monoclinic hafnium palladium silicide (Hf3Pd2Si4) [C2/m] | r2SCAN | interband ε_2 averaged over 800–2500 nm: 35
CoNiSi [Pnma] | r2SCAN | logarithmic derivative of the magnetic moment with respect to volume: 1.96 | bulk modulus: 208 GPa
Rh3GeB [P4/mbm] | r2SCAN | electric field gradient (EFG) V_zz at germanium nuclei: 16.0 ×10²¹ V/m² | (V_xx − V_yy)/V_zz at the Ge site: 0.25 | absolute value of eQV_zz/h at the germanium nucleus: 75.9 MHz | highest Ge NQR frequency: 12.6 MHz | electric field gradient (EFG) V_zz at boron nuclei: 0.13 ×10²¹ V/m² | (V_xx − V_yy)/V_zz at the B site: 0.00
tetragonal lutetium chromium silicide (LuCr2Si2) [I4/mmm] | HSEsol | volume: 16.4 Å³ per atom
orthorhombic Cd2OSe [Pnma] | r2SCAN | real permittivity ε′ at 633 nm: 7.4 | imaginary part of the dielectric constant at a wavelength of 633 nm: 1.9
C6H4HgN4S2 [C2/c] | r2SCAN+rVV10 | stiffness coefficient c11: 29.0 GPa | stiffness coefficient c12: 13.1 GPa | stiffness coefficient c13: 6.8 GPa | stiffness coefficient c22: 28.3 GPa | stiffness coefficient c23: 5.1 GPa | stiffness coefficient c33: 32.9 GPa
hexagonal Hf-Sn compound Hf5Sn4 [P63/mcm] | r2SCAN | interband ε_2 at 3 eV: 16 | interband ε_2 at 5 eV: 12
tetragonal HfCuGeAs [P4/nmm] | r2SCAN | interband ε_2 averaged over 800–2500 nm: 30